Calculated properties

| Compound | Space group | Case | Functional | Result | lab value |
|---|---|---|---|---|---|
| low cristobalite (silicon dioxide) (SiO2) | - | - | PBEsol | lowest optical phonon at the zone centre (negative if imaginary) 45.24 cm⁻¹; mean linear thermal expansion coefficient at 300 K 28.05 10⁻⁶/K; mean Grüneisen parameter at 300 K 0.624; heat capacity at constant pressure at 300 K 46.11 J/(mol K); entropy at 298.15 K 47.31 J/(mol K) | linear thermal expansion coefficient = 12.5 10⁻⁶/K (α-cristobalite, 293 to 373 K), heat capacity = 44.2 J/(mol K) (α-cristobalite), standard entropy = 10.2 cal/(mol K) (α cristobalite, 298 K); SiO2 (quartz, P3121): Grüneisen parameter = 0.71 (298 K) |
| ZnCdSSe | R3m, rhombohedral | - | PBEsol | lowest optical phonon at the zone centre (negative if imaginary) 44.77 cm⁻¹; mean linear thermal expansion coefficient at 300 K 6.279 10⁻⁶/K; mean Grüneisen parameter at 300 K 0.685; heat capacity at constant pressure at 300 K 94.28 J/(mol K); entropy at 298.15 K 146.88 J/(mol K) | - |
| matlockite-type SrFBr | - | - | PBEsol | lowest optical phonon at the zone centre (negative if imaginary) 90.96 cm⁻¹; mean linear thermal expansion coefficient at 300 K 23.12 10⁻⁶/K; mean Grüneisen parameter at 300 K 1.689; heat capacity at constant pressure at 300 K 73.23 J/(mol K); entropy at 298.15 K 107.85 J/(mol K) | - |
| Sc3BPb | Pm-3m | - | PBEsol | lowest optical phonon at the zone centre (negative if imaginary) 110.2 cm⁻¹; mean linear thermal expansion coefficient at 300 K 9.288 10⁻⁶/K; mean Grüneisen parameter at 300 K 1.301; heat capacity at constant pressure at 300 K 110.00 J/(mol K); entropy at 298.15 K 145.75 J/(mol K) | - |
| tetragonal PdO | P42/mmc | - | PBE | lowest optical phonon at the zone centre (negative if imaginary) 150.3 cm⁻¹; mean linear thermal expansion coefficient at 300 K 6.610 10⁻⁶/K; thermal expansion coefficient across the c axis at 300 K 6.116 10⁻⁶/K; thermal expansion coefficient along the c axis at 300 K 7.598 10⁻⁶/K; mean Grüneisen parameter at 300 K 1.177; heat capacity at constant pressure at 300 K 39.66 J/(mol K) | linear thermal expansion coefficient = 6.7 10⁻⁶/K (tetragonal, along a, 293 to 1023 K), linear thermal expansion coefficient = 7.7 10⁻⁶/K (tetragonal, along c, 293 to 1023 K), heat capacity = 31.4 J/(mol K) (298 K) |
| ScNi2In | Fm-3m | - | PBEsol | lowest optical phonon at the zone centre (negative if imaginary) 126.6 cm⁻¹; mean linear thermal expansion coefficient at 300 K 13.21 10⁻⁶/K; mean Grüneisen parameter at 300 K 1.980; heat capacity at constant pressure at 300 K 98.60 J/(mol K); entropy at 298.15 K 137.84 J/(mol K) | - |
| NaSnP | P63mc | - | PET-OMAD-S (machine-learned potential) | lowest optical phonon at the zone centre (negative if imaginary) 35.10 cm⁻¹; mean linear thermal expansion coefficient at 300 K 25.46 10⁻⁶/K; thermal expansion coefficient across the c axis at 300 K 18.01 10⁻⁶/K; thermal expansion coefficient along the c axis at 300 K 40.38 10⁻⁶/K; mean Grüneisen parameter at 300 K 1.450; heat capacity at constant pressure at 300 K 72.72 J/(mol K) | - |
| ZnSrSbF | P4/nmm, tetragonal | - | PBEsol | lowest optical phonon at the zone centre (negative if imaginary) 42.42 cm⁻¹; mean linear thermal expansion coefficient at 300 K 17.44 10⁻⁶/K; mean Grüneisen parameter at 300 K 1.389; heat capacity at constant pressure at 300 K 97.28 J/(mol K); entropy at 298.15 K 152.04 J/(mol K) | - |
| MoTa2N3 | P-6m2, hexagonal | - | PET-OMAD-S (machine-learned potential) | lowest optical phonon at the zone centre (negative if imaginary) 113.8 cm⁻¹; mean linear thermal expansion coefficient at 300 K 5.464 10⁻⁶/K; thermal expansion coefficient across the c axis at 300 K 5.375 10⁻⁶/K; thermal expansion coefficient along the c axis at 300 K 5.643 10⁻⁶/K; mean Grüneisen parameter at 300 K 1.712; heat capacity at constant pressure at 300 K 117.54 J/(mol K) | - |
| B20 cobalt monosilicide (CoSi) | P2_13, cubic | - | PBEsol | lowest optical phonon at the zone centre (negative if imaginary) 202.4 cm⁻¹; mean linear thermal expansion coefficient at 300 K 8.292 10⁻⁶/K; mean Grüneisen parameter at 300 K 1.816; heat capacity at constant pressure at 300 K 42.68 J/(mol K); entropy at 298.15 K 40.20 J/(mol K) | linear thermal expansion coefficient = 11.1 10⁻⁶/K (293 to 1073 K), heat capacity = 10.6 cal/(mol K) (293 K), standard entropy = 10.3 cal/(mol K) (single crystal, 298 K) |
| lithium zinc phosphide (LiZnP) | F-43m, cubic | - | PBEsol | lowest optical phonon at the zone centre (negative if imaginary) 236.0 cm⁻¹; mean linear thermal expansion coefficient at 300 K 15.00 10⁻⁶/K; mean Grüneisen parameter at 300 K 1.345; heat capacity at constant pressure at 300 K 66.12 J/(mol K); entropy at 298.15 K 73.44 J/(mol K) | - |
| titanium monoaluminide (TiAl) | P-3m1, trigonal | - | PBEsol | lowest optical phonon at the zone centre (negative if imaginary) 123.2 cm⁻¹; mean linear thermal expansion coefficient at 300 K 10.44 10⁻⁶/K; thermal expansion coefficient across the c axis at 300 K 8.829 10⁻⁶/K; thermal expansion coefficient along the c axis at 300 K 13.67 10⁻⁶/K; mean Grüneisen parameter at 300 K 1.428; heat capacity at constant pressure at 300 K 47.28 J/(mol K) | TiAl (P4/mmm): linear thermal expansion coefficient = 11 10⁻⁶/K (296 to 1273 K), heat capacity = 49.24 J/(mol K) (298 K) |
| CdZnTe2 | P-4m2 | - | PBEsol | lowest optical phonon at the zone centre (negative if imaginary) 31.98 cm⁻¹; mean linear thermal expansion coefficient at 300 K 6.932 10⁻⁶/K; mean Grüneisen parameter at 300 K 0.728; heat capacity at constant pressure at 300 K 97.32 J/(mol K); entropy at 298.15 K 177.48 J/(mol K) | - |
| LiPd2Sn | Fm-3m | - | PET-OMAD-S (machine-learned potential) | lowest optical phonon at the zone centre (negative if imaginary) 117.9 cm⁻¹; mean linear thermal expansion coefficient at 300 K 15.66 10⁻⁶/K; mean Grüneisen parameter at 300 K 2.169; heat capacity at constant pressure at 300 K 95.16 J/(mol K); entropy at 298.15 K 140.92 J/(mol K) | - |
| NiRuZrSi2 | I-4m2, tetragonal | - | PBEsol | lowest optical phonon at the zone centre (negative if imaginary) 145.0 cm⁻¹; mean linear thermal expansion coefficient at 300 K 7.452 10⁻⁶/K; mean Grüneisen parameter at 300 K 1.727; heat capacity at constant pressure at 300 K 111.15 J/(mol K); entropy at 298.15 K 127.10 J/(mol K) | - |
| SrIr2 | Fd-3m | - | PBEsol | lowest optical phonon at the zone centre (negative if imaginary) 26.99 cm⁻¹; mean linear thermal expansion coefficient at 300 K 12.90 10⁻⁶/K; mean Grüneisen parameter at 300 K 2.925; heat capacity at constant pressure at 300 K 77.43 J/(mol K); entropy at 298.15 K 130.59 J/(mol K) | - |
| GaBSb2 | P-4m2, tetragonal | - | PBEsol | lowest optical phonon at the zone centre (negative if imaginary) 68.86 cm⁻¹; mean linear thermal expansion coefficient at 300 K 5.976 10⁻⁶/K; thermal expansion coefficient across the c axis at 300 K 5.280 10⁻⁶/K; thermal expansion coefficient along the c axis at 300 K 7.369 10⁻⁶/K; mean Grüneisen parameter at 300 K 0.817; heat capacity at constant pressure at 300 K 87.80 J/(mol K) | - |
| AgAlTe2 | I-42d | - | PET-OMAD-S (machine-learned potential) | lowest optical phonon at the zone centre (negative if imaginary) 30.57 cm⁻¹; mean linear thermal expansion coefficient at 300 K 5.990 10⁻⁶/K; mean Grüneisen parameter at 300 K 0.652; heat capacity at constant pressure at 300 K 94.76 J/(mol K); entropy at 298.15 K 167.36 J/(mol K) | - |
| antifluorite dimagnesium stannide (Mg2Sn) | - | under 0.5 GPa | PET-OMAD-S (machine-learned potential) | lowest optical phonon at the zone centre (negative if imaginary) 187.7 cm⁻¹; mean linear thermal expansion coefficient at 300 K 16.46 10⁻⁶/K; mean Grüneisen parameter at 300 K 1.448; heat capacity at constant pressure at 300 K 72.36 J/(mol K); entropy at 298.15 K 105.99 J/(mol K) | Mg2Sn (Fm-3m) at ambient pressure: linear thermal expansion coefficient = 16 10⁻⁶/K (300 K), Grüneisen parameter = 1.27 (high-temperature value, thermal expansion), heat capacity = 72.5 J/(mol K) (300 K), standard entropy = 101.5 J/(mol K) (298 K) |
| RhCuAl2 | P4/mmm | - | PET-OMAD-S (machine-learned potential) | lowest optical phonon at the zone centre (negative if imaginary) 133.3 cm⁻¹; mean linear thermal expansion coefficient at 300 K 14.52 10⁻⁶/K; mean Grüneisen parameter at 300 K 2.306; heat capacity at constant pressure at 300 K 93.32 J/(mol K); entropy at 298.15 K 114.16 J/(mol K) | - |
| L12 SnPd3 | - | - | PBEsol | lowest optical phonon at the zone centre (negative if imaginary) 114.3 cm⁻¹; mean linear thermal expansion coefficient at 300 K 12.04 10⁻⁶/K; mean Grüneisen parameter at 300 K 2.557; heat capacity at constant pressure at 300 K 98.80 J/(mol K); entropy at 298.15 K 151.48 J/(mol K) | linear thermal expansion coefficient = 12.8 10⁻⁶/K (293 K) |